First-principles data

Formula; Space group; Theory; Result
tantalum rhodium gallium antimonide (Ta2Rh2GaSb); No. 122; DFT (r2SCAN); "elastic constant (C11) 268 GPa; elastic constant (C12) 146 GPa; elastic constant (C13) 145 GPa; elastic constant (C33) 265 GPa; elastic constant (C44) 87.3 GPa; elastic constant (C66) 88.7 GPa"
magnesium rhodium arsenide (Mg2Rh2As); No. 127; DFT (r2SCAN); "field gradient Vzz (Mg) 1.83 ×10²¹ V/m²; field gradient's asymmetry (Mg) 0.21; quadrupole coupling size (Mg) 8.79 MHz; highest NQR line (Mg) 2.61 MHz; field gradient Vzz (Rh) 6.04 ×10²¹ V/m²; field gradient's asymmetry (Rh) 0.50"